DFT results

## YAlIn2F8 [P-1]
r²SCAN results
average distance from Y to its 6 nearest neighbors: 2.185 angstrom